Calculated properties

## La<sub>2</sub>RhAu<sub>3</sub>Ge<sub>4</sub> in P-4m2, No. 115
DFT (r2SCAN) results
unit cell volume (Z = 1): 204.6 Å³

## NaCl-type KF
r2SCAN+rVV10 results
unit cell volume: 147.2 Å³
number of formula units Z: 4